DFT results

Y2Mo4O15 (space group P21/c) was studied in r2SCAN, where its average Bader volume of Y equals 12.6 Å^3, its average Bader volume of Mo equals 10.7 Å^3 and its average Bader volume of O equals 17.2 Å^3.